First-principles data

Q: What does PBE+D3(BJ) give for alpha-cristobalite germanium(IV) oxide (remark: doubtful: it includes the strain energy of another functional's geometry)?
A: The ΔEf is -1.62 eV per atom.
Experimentally, GeO2 (phase not stated) has a formation enthalpy of -580 kJ/mol, or -2 eV/atom (298 K).

Q: What does r2SCAN+rVV10 give for BaAuH (P4/nmm)?
A: The ΔEf is -0.52 eV per atom.